[r2SCAN+rVV10] hexagonal KNbSe2 [P63/mmc]: cell volume (Z = 2) = 180.7 Å³
[SevenNet-l3i5 (machine-learned potential)] trigonal InGa3N4 [P3m1]: unit cell volume = 102.2 Å³, number of formula units Z = 1